| compound | symmetry | system | functional | remark | result |
|---|---|---|---|---|---|
| V3Mo4 | I4/mmm | - | DFT-PBEsol | - | volume per atom 14 Å³ per atom |
| KLiAgF6 | C2 | - | r2SCAN + SOC | - | μ_orb of Ag (spins ∥ [1 0 −0.64]) 0.004 μ_B; orbital magnetic moment of silver with spins along the b axis 0.067 μ_B |
| WRu4Al3 | I4/mmm | - | WC | - | N(E) within ~0.2 eV of EF 0.346 states/eV per atom |
| Mn2BeAs2 | P42/nmc | - | DFT-r2SCAN | - | shear modulus G 42 GPa; E-modulus 105 GPa |
| BaZn2O3 | Immm | (112) surface | DFT-r2SCAN | - | surface energy per unit area 0.9 J m-2 |
| C17H10Br2O4S | P-1 | - | r2SCAN+rVV10 | - | minimum C–H interatomic distance 1.08 angstrom; minimum C–O interatomic distance 1.23 angstrom; C–C nearest-neighbor distance 1.34 angstrom; minimum O–S interatomic distance 1.45 angstrom; minimum C–Br interatomic distance 1.89 angstrom |
| cubic LuRh2(110)/cubic DyNiSb(110) contact | - | - | r2SCAN+rVV10 with HSE06 band edges | this method failed a lab check: a barrier's change between two metals on one substrate; 4f levels left out | n-SBH 0.305 eV; p-SBH 0.127 eV |
| Tl4HgBr6 | P4/mnc | - | r2SCAN+rVV10 | - | energy offset between the first and second valence bands 0.07 eV |
| GaS on SnSb2Te4 | - | - | r2SCAN+rVV10 | - | interlayer binding energy 13.4 meV/Å^2; d_int 3.54 angstrom; interfacial dipole step ΔV 0.0110 eV |
| Zr2MoPt | P4/mmm | - | DFT-r2SCAN | - | bulk modulus 170 GPa |
| Co2RuNi2Al5 | P4mm | under uniaxial strain of -3% in the [001] direction | N12 | - | N(E) within ~0.2 eV of EF 0.432 states/eV per atom; spin polarisation in the vicinity of the Fermi level 2.26 %; highest spin moment of any atom 0.271 μ_B; E_strain 8.068 meV atom⁻¹; σ (uniaxial, tension positive) -8.602 GPa |
| TeSe | P1 | O at the Se position, 1a site (0.5, 0.22, 0.17), most favorable growth conditions for the defect | r2SCAN+rVV10 with HSE06 band edges | further charges may be stable | formation energy at the VBM for charge state +2 1.30 eV; formation energy at the VBM for charge state +1 1.85 eV; formation energy at the VBM for charge state 0 1.22 eV; formation energy at the VBM for charge state -2 2.60 eV |
| CsMn3O6 | C2 | - | r2SCAN+U shifted to the HSE06 gap | - | calculated excess of the optical onset over the energy gap 0.14 eV; direct absorption coefficient at 589 nm 0.00 per μm; ideal PCE at 0.5 μm absorber thickness (direct transitions only) 4.3 % |
| CaBeAsH | P3m1 | - | DFT-HSE06 | - | E_form -0.8 eV atom⁻¹ |
| F-43m ZnS(100) on F-43m CuCl(100), fit 2 | - | - | r2SCAN+rVV10 with HSE06 band edges | not checked against measurements | valence band lineup (ZnS measured from CuCl) -1.25 eV; conduction band lineup (ZnS measured from CuCl) -0.21 eV |
| Na4PbSi2Se6 | C2 | - | r2SCAN+rVV10 shifted to the HSE06 gap | - | refractive index at 589 nm normal to the ab plane 2.51; index of refraction for b-polarized light (589 nm) 2.67; real part of the refractive index for E ∥ a at 589 nm 2.68 |
| SrMnIrAs2 | I-4m2 | - | DFT-r2SCAN | - | Sr-site Vzz -1.68 ×10²¹ V/m²; electric field gradient asymmetry η at the strontium nucleus 0.27; absolute value of eQV_zz/h at the strontium nucleus 12.4 MHz; highest nuclear quadrupole resonance frequency of strontium 2.05 MHz; Mn-site Vzz 1.96 ×10²¹ V/m²; electric field gradient asymmetry η at the manganese nucleus 0.39 |
| C10H12BrNO4 | P-1 | - | r2SCAN+rVV10 | - | calculated minimum vertical gap between the valence and conduction bands 3.08 eV |
| La4PtPS2 | P2/m | - | r2SCAN+rVV10 | - | number of electrons in occupied 3p states per P atom 3.8; mean energy of the filled phosphorus 3p states measured from the Fermi level -2.39 eV; number of electrons in occupied 3p states per S atom 4.5; mean energy of the filled sulfur 3p states measured from the Fermi level -4.28 eV |
| CsCeCuS3 | Cmcm | - | DFT-HSE06 | - | calculated E_gap 1.8 eV |
| BaAg2PbF8 | I-4 | - | DFT-r2SCAN | - | minimum Pb–F interatomic distance 2.19 angstrom; minimum Ag–F interatomic distance 2.31 angstrom; minimum Ba–F interatomic distance 2.61 angstrom |
| LaWN3 | Amm2 | - | DFT-r2SCAN | - | CIE 1976 lightness 63; color coordinate a* 0.00; b* (CIELAB color) -5; CIELAB chroma C* 5 |
| La2Mn2Si2N | C2/m | - | DFT-r2SCAN | - | logarithmic derivative of the magnetic moment with respect to volume 0.71; bulk modulus (K) 84.9 GPa |
| Rh2Ga | I4/mmm | - | DFT-r2SCAN | - | bulk resistivity times mean free path along the axis where the product is largest 10.6 ×10⁻¹⁶ Ω m² |
| KNaNdTaO5 | P4/nmm | N on O's site, site 2c at 0.25 0.25 0.97 | r2SCAN with HSE06 band edges | - | photoluminescence linewidth at 300 K for recombination of a conduction-band electron with the defect in charge state 0 0.67 eV |
| C10H14Cl4 | P21 | - | r2SCAN+rVV10 | - | E above hull 111 meV atom⁻¹; atomization energy per atom 4.29 eV atom⁻¹; ρ_calc 1.57 g cm⁻³ |
| Cs4Au2AsP | Amm2 | -1.6% uniaxial strain along [100] | PET-OMAD-S (machine-learned potential) | - | volume per atom 34 Å³ per atom |
| Ti11Co4Ga9 | Cmmm | - | DFT-r2SCAN | - | Fermi-level DOS projected onto Ti 3d orbitals (per eV per Ti atom) 0.69; Fermi-level DOS projected onto Co 3d orbitals (per eV per Co atom) 0.30; Fermi-level DOS projected onto Ga 4s orbitals (per eV per Ga atom) 0.012; Fermi-level DOS projected onto Ga 4p orbitals (per eV per Ga atom) 0.13 |
| Ba2Au3Si | Pmm2 | Ga at the Au position (next to 2 Si), substitution level 1/12 | r2SCAN+rVV10+SOC | doubtful: it includes the strain energy of another functional's geometry | substitution energy 0.2 eV |
| Ba2Zn2Sb2O | P63/mmc | Mössbauer signal from 121Sb nuclei | r2SCAN+rVV10 | - | δ(Sb) relative to InSb 1.32 mm/s; eQV_zz(Sb) 8.42 mm/s; Sb-site Vzz -19.2 ×10²¹ V/m²; electric field gradient asymmetry η at the antimony nucleus 0.00 |
| La5B4N9 | Pbcm | - | DFT-HSE06 | - | calculated E_gap 2.2 eV |
| Th | Fm-3m | - | DFT-r2SCAN | - | energy below which phonons contribute half of the electrical resistivity at 77 K 8.1 meV |